DFT results

PrYCu2O4 [P-3m1] / r²SCAN (remark: 4f levels left out) / ΔE_hull: 51 meV per atom / density: 5.29 g/cc
K2YbCuCl6 (potassium ytterbium copper chloride) [Fm-3m] / r2SCAN+rVV10 / 3p orbital population per K atom (occupied states): 6.0 / DOS-weighted average of E − EF over occupied K 3p states: -13.75 eV / 5d orbital population per Yb atom (occupied states): 1.9 / 4f orbital population per Yb atom (occupied states): 13.4 / DOS-weighted average of E − EF over occupied Yb 4f states: -1.31 eV / 3d orbital population per Cu atom (occupied states): 9.7
intermetallic YPt2Al [P6_3/mmc] / r²SCAN / average QTAIM atomic volume of Y: 14.2 Å³ / average QTAIM atomic volume of Pt: 26.5 Å³ / average QTAIM atomic volume of Al: 7.4 Å³
Ag2HgSiS4 [I-42m], interstitial H, in the growth that favours it most / r2SCAN with HSE06 band edges (remark: further charges may be stable) / ΔHf (EF = E_VBM + Eg/2): 1.02 eV
zinc-blende SiC, erbium substitutional on carbon, growth conditions giving the lowest defect formation energy / r2SCAN with HSE06 band edges (remark: further charges may be stable) / formation energy E_f of the defect with charge +3 for a Fermi level at the top of the valence band: 6.60 eV / formation energy E_f of the defect with charge +2 for a Fermi level at the top of the valence band: 7.69 eV / formation energy E_f of the defect with charge +1 for a Fermi level at the top of the valence band: 9.47 eV / formation energy E_f of the defect with charge 0 for a Fermi level at the top of the valence band: 11.36 eV / formation energy E_f of the defect with charge -1 for a Fermi level at the top of the valence band: 14.23 eV
Al3Ag2IrZr2Hf [Amm2], 193Ir Mössbauer effect / r²SCAN / isomeric shift of iridium referred to Ir metal: 1.40 mm/s
Li5RhO4 [P2/m] / HSE06 / calculated direct band gap: 3.34 eV / calculated band gap in the presence of spin-orbit coupling: 3.34 eV
film of cubic K(110) on cubic HfN(100) / r2SCAN+rVV10 / work of interfacial separation: 0.427 J/m^2 / shortest interatomic distance across the interface: 3.26 Å / contact potential difference: 0.243 eV